First-principles data

triclinic TlFeSbF6 (P1); r2SCAN+U; sizes of spin moments (with spin-orbit coupling, Fe) 3.37 μB; net spin moment (with spin-orbit coupling) 4.00 μB per formula unit
tetragonal YRu2Ga2 intermetallic (I4/mmm); r2SCAN; density 8.09 g/cm³
Y3MgC (Pm-3m); r2SCAN; magnetisation 0.10 T; spin polarisation at Fermi level -55 %
tetragonal Heusler Rh2FeSn; LDA; magnetic moment 0.9 μB/atom [experimental value: saturation moment per atom 0.76 μB (tetragonally distorted Heusler, from low-field study)]
monoclinic CuAlSeS (Cc), valence-band holes; HSE06 with spin–orbit coupling; highest power factor over relaxation time (with a coefficient of at least 100 microvolt per K, 300 K) 6.1 ×10¹⁰ W/(m K² s)
triclinic CaIn2PbIBr5 (P1); r2SCAN; density 4.370 g/cm³; mean distance to the nearest neighbour 2.995 Å; lattice constant a 7.873 Å; lattice constant b 8.084 Å; lattice constant c 8.164 Å; mean distance from Br to its 4 nearest neighbours 3.159 Å
monoclinic ordered Cu2MgSi0.5Ge0.5Se3.5S0.5 (Pm); MN12-SX; calculated band gap 1.4 eV
CoPdAuAgSn4 (Cm); PET-OMat-S (machine-learned potential); shear modulus (Hill average) 20.12 GPa; Young's modulus (Hill average) 55.63 GPa; Poisson's ratio (Hill average) 0.383; longitudinal speed of sound in a polycrystal 3.376 km/s; transverse speed of sound in a polycrystal 1.473 km/s; elastic Debye temperature 179.1 K
monoclinic V2Mn4Al3C3 (vanadium manganese aluminum carbide) (C2/c); r2SCAN; magnetic moment 0.0 μB/atom
tetragonal Ti3MnCo2 intermetallic (P4/mmm); r2SCAN with spin–orbit coupling; orbital moments (spins along c, Co) 0.037 μB
interfacial Ga occupying an Ge-or-Si site in the CoSi2(001)/Si0.5Ge0.5(001) contact, 1.62×10¹⁴ atoms/cm²; HSE06 (remark: another sort of site lies lower; an idealized interface; the same calculation in r2SCAN failed its lab check); electron barrier 0.75 eV; hole barrier 0.18 eV
rhombohedral RbAmPo2 (R-3m); HSE06; calculated band gap 0.0 eV
hausmannite (Mn3O4), calculated at 600 K; r2SCAN+U; lattice thermal conductivity within one 100 nm grain (a) 6.1 W/(m K); lattice thermal conductivity within one 100 nm grain (b) 6.1 W/(m K); lattice thermal conductivity within one 100 nm grain (c) 2.9 W/(m K)
Na2VO2(PO4) (P21/c); r2SCAN; field gradient Vzz (V) -6.53 ×10²¹ V/m²; field gradient's asymmetry (V) 0.55; quadrupole coupling size (V) 8.21 MHz; highest NQR line (V) 1.70 MHz; field gradient Vzz (P) -3.22 ×10²¹ V/m²; field gradient's asymmetry (P) 0.55
monoclinic BaSe2F10 (C2/c); r2SCAN+rVV10; vibrational free energy (50 K) 51 meV/atom; vibrational free energy (100 K) 47 meV/atom; vibrational free energy (200 K) 33 meV/atom; vibrational free energy (298 K) 10 meV/atom; vibrational free energy (600 K) -100 meV/atom; vibrational free energy (1000 K) -303 meV/atom
tetragonal YbRh2Si2 (ytterbium rhodium silicide) (I4/mmm), (103) surface plane, terminated by Rh over Si; r2SCAN; outer atoms move out from slab middle (Rh) -0.18 Å
monoclinic La3Pt4In7 intermetallic (C2/m); r2SCAN; states at Fermi level with spin-orbit coupling 0.49 per eV per atom
trigonal Zn3In2S6 (zinc indium sulfide) (P3m1), V_S center, 1a site (0, 0, 0.56), most favorable growth conditions for the defect; r2SCAN+rVV10 with HSE06 band edges (remark: further charges may be stable; The perfect crystal gains by a distortion that a defect or a carrier set off in another calculation, so it is probably unstable at 0 K, and these numbers are for the undistorted form); formation energy with Fermi level at valence band top (charge +2) 0.79 eV
orthorhombic LaRhPt4 intermetallic (Cmmm); r2SCAN; mean Bader basin volume (La) 19.9 Å³; mean Bader basin volume (Rh) 16.5 Å³; mean Bader basin volume (Pt) 18.5 Å³
orthorhombic VCu intermetallic (Cmmm); PBEsol (remark: without LO-TO splitting); highest zone-center phonon 298 cm-1
3R-MoS2; PBEsol+DMFT; largest lasting moment of a d shell in the paramagnet 0.044 μB; largest instantaneous moment of a d shell 1.720 μB
rhombohedral Sn4As3 (tin arsenide) (R-3m); r2SCAN+rVV10; resistivity times mean free path along worst axis 29.6 ×10⁻¹⁶ Ω m²
ScSb3Se4Te2 (Pm); SevenNet-0+D3(BJ) (machine-learned potential); lowest optical phonon at the zone centre (negative if imaginary) 33.78 cm⁻¹
monoclinic CoFeGe2O6 (C2/c), calculated at 600 K; r2SCAN+U; frequency below which heat is carried (50%) 68 cm-1; frequency below which heat is carried (90%) 199 cm-1